| crystal | method | remark | result |
|---|---|---|---|
| tetragonal TiAl(101) deposited on tetragonal SrCu$_{2}$O$_{2}$(100) | r2SCAN+rVV10 | this method failed a lab check: work of separation | W$_{sep}$ 2.07 J m-2 |
| cubic Li(111) deposited on orthorhombic Ni$_{2}$Si(101), coincidence cell 3 | r2SCAN+rVV10 | - | W$_{sep}$ 2.40 J m-2; shortest film–substrate distance 2.39 Å; work function difference (Li minus Ni$_{2}$Si) -2.10 eV |
| tetragonal Sm$_{2}$O$_{2}$Te(103) deposited on cubic Ge(110) | r2SCAN+rVV10 | - | W$_{sep}$ 0.979 J m-2; shortest film–substrate distance 1.96 Å; interface dipole -1.36 eV |
| cubic CoSi(110) deposited on hexagonal TaS$_{2}$(0001) | r2SCAN+rVV10 | - | W$_{sep}$ 0.88 J m-2; shortest film–substrate distance 2.16 Å; work function difference (CoSi minus TaS$_{2}$) -1.06 eV |
| cubic SrTiO$_{3}$(110) deposited on tetragonal CaO$_{2}$(001) | r2SCAN+rVV10 | - | W$_{sep}$ 1.01 J m-2; shortest film–substrate distance 2.19 Å; interface dipole 0.77 eV |
| Pt(111)–In$_{2}$O$_{3}$(110) (bixbyite structure) interface | r2SCAN+rVV10 | this method failed a lab check: a work of adhesion's change between two substrates | W$_{sep}$ 1.75 J m-2; effective work of adhesion min(W$_{sep}$, 2γ_metal) 1.75 J m-2; contact angle (CA) 99.7 ° |
| hexagonal Al$_{5}$C$_{3}$N(0001) deposited on monoclinic NiPS$_{3}$(001) | r2SCAN+rVV10 | - | W$_{sep}$ 0.552 J m-2; shortest film–substrate distance 2.72 Å; interface dipole -0.369 eV |
| Mg(0001)–Al-terminated V$_{2}$AlC(0001) (211 MAX structure) interface | r2SCAN+rVV10 | - | W$_{sep}$ 1.84 J m-2; effective work of adhesion min(W$_{sep}$, 2γ_metal) 1.33 J m-2; contact angle (CA) 0 °; interface distance d$_{int}$ 2.47 Å |
| P4/mmm BaNb4O6(001) on Fdd2 Y3Ge5(001) | r2SCAN+rVV10 | - | W$_{sep}$ 1.24 J m-2; shortest film–substrate distance 2.29 Å; work function difference (BaNb$_{4}$O$_{6}$ minus Y$_{3}$Ge$_{5}$) -1.57 eV |
| cubic HfW$_{2}$(110) deposited on monoclinic Pt$_{5}$Se$_{4}$(001) | r2SCAN+rVV10 | - | W$_{sep}$ 3.45 J m-2; shortest film–substrate distance 2.48 Å; work function difference (HfW$_{2}$ minus Pt$_{5}$Se$_{4}$) -1.63 eV |
| cubic RuSi(110) deposited on orthorhombic Ca$_{3}$GeO(121) | r2SCAN+rVV10 | - | W$_{sep}$ 2.10 J m-2; shortest film–substrate distance 2.54 Å; interface dipole 3.11 eV |
| CuAu(101)–AlN(11$\bar{2}$0) (wurtzite structure) interface | r2SCAN+rVV10 | this method failed its lab check | W$_{sep}$ 1.97 J m-2; effective work of adhesion min(W$_{sep}$, 2γ_metal) 1.97 J m-2; contact angle (CA) 66 ° |
| tetragonal Cu$_{2}$WS$_{4}$(001) deposited on cubic RuS$_{2}$(100) | r2SCAN+rVV10 | - | W$_{sep}$ 0.93 J m-2; shortest film–substrate distance 2.45 Å; interface dipole -0.09 eV |
| cubic CdS(111)A deposited on orthorhombic Ag$_{2}$BaSnS$_{4}$(100) | r2SCAN+rVV10 | - | W$_{sep}$ 0.521 J m-2; shortest film–substrate distance 2.10 Å; interface dipole -0.0739 eV |
| CuAu(101)–SiC(10$\bar{1}$0) (4H structure) interface | r2SCAN+rVV10 | this method failed its lab check | W$_{sep}$ 2.41 J m-2; effective work of adhesion min(W$_{sep}$, 2γ_metal) 2.41 J m-2; contact angle (CA) 44 ° |
| hexagonal TaB$_{2}$(0001) deposited on hexagonal CuScO$_{2}$(11$\bar{2}$2) | r2SCAN+rVV10 | this method failed a lab check: work of separation | W$_{sep}$ 2.67 J m-2 |
| GaSe(0001) [P$\bar{6}$m2] deposited on cubic MgSe(100) | r2SCAN+rVV10 | - | W$_{sep}$ 0.24 J m-2; shortest film–substrate distance 3.61 Å; interface dipole -0.05 eV |
| cubic CdTe(110) deposited on tetragonal Rb$_{2}$CaH$_{4}$(001) | r2SCAN+rVV10 | - | W$_{sep}$ 0.332 J m-2; shortest film–substrate distance 1.79 Å; interface dipole 2.51 eV |
| orthorhombic ZrSi$_{2}$(010) deposited on tetragonal ZnGeAs$_{2}$(100) | r2SCAN+rVV10 | this method failed a lab check: work of separation | W$_{sep}$ 2.15 J m-2 |
| tetragonal CoPt(101) deposited on tetragonal Ca$_{4}$As$_{2}$O(001) | r2SCAN+rVV10 | this method failed a lab check: work of separation | W$_{sep}$ 1.63 J m-2 |
| tetragonal CaO$_{2}$(001) deposited on tetragonal RbN$_{3}$(101), coincidence cell 2 | r2SCAN+rVV10 | - | W$_{sep}$ 0.345 J m-2; shortest film–substrate distance 2.55 Å; interface dipole 1.06 eV |
| Tl(0001) on Sr-ended SrHfO3(010) (orthorhombic perovskite structure) | r2SCAN+rVV10 | this method failed a lab check: a work of adhesion's change between two substrates | W$_{sep}$ 0.580 J m-2; effective work of adhesion min(W$_{sep}$, 2γ_metal) 0.583 J m-2; contact angle (CA) 76.0 ° |
| trigonal CaMg$_{2}$As$_{2}$(10$\bar{1}$1) deposited on orthorhombic InPO$_{4}$(010) | r2SCAN+rVV10 | - | W$_{sep}$ 1.00 J m-2; shortest film–substrate distance 1.94 Å; interface dipole -2.25 eV |
| cubic CaF$_{2}$(110) deposited on tetragonal BaTiO$_{3}$(100), coincidence cell 2 | r2SCAN+rVV10 | - | W$_{sep}$ 1.43 J m-2; shortest film–substrate distance 2.04 Å; interface dipole -1.26 eV |
| orthorhombic GeSe(001) deposited on orthorhombic Bi$_{2}$TeO$_{6}$(010) | r2SCAN+rVV10 | - | W$_{sep}$ 0.75 J m-2; shortest film–substrate distance 1.80 Å; interface dipole -0.57 eV |
| cubic Mo(111) deposited on cubic CeO$_{2}$(111) | r2SCAN+rVV10 | this method failed a lab check: work of separation | W$_{sep}$ 2.27 J m-2 |
| 2L-TaSe$_{2}$Cl$_{2}$ | r2SCAN+rVV10 | this method failed a lab check: work of separation | work of separation W$_{sep}$ 0.231 J m-2 |
| Pd(111) on Ta-ended TaN(10−11) (tungsten carbide structure) | r2SCAN+rVV10 | this method failed its lab check | W$_{sep}$ 5.04 J m-2; effective work of adhesion min(W$_{sep}$, 2γ_metal) 3.78 J m-2; contact angle (CA) 0 ° |
| orthorhombic InVO$_{4}$(011) deposited on monoclinic Al$_{2}$O$_{3}$(100) | r2SCAN+rVV10 | - | W$_{sep}$ 0.63 J m-2; shortest film–substrate distance 1.95 Å; interface dipole 0.12 eV |
| cubic ZnSe(100) deposited on tetragonal BaCu$_{2}$O$_{2}$(001) | r2SCAN+rVV10 | - | W$_{sep}$ 1.26 J m-2; shortest film–substrate distance 1.90 Å; interface dipole 1.74 eV |
| hexagonal BN(0001) deposited on orthorhombic ScAlN$_{2}$(010) [wurtzite (10-10)] | r2SCAN+rVV10 | - | W$_{sep}$ 0.67 J m-2; shortest film–substrate distance 1.62 Å; interface dipole 0.29 eV |
| I4/mmm Mn2Au(110) on P-1 Fe3Al2Si3(001) | r2SCAN+rVV10 | this method failed a lab check: work of separation | W$_{sep}$ 3.32 J m-2 |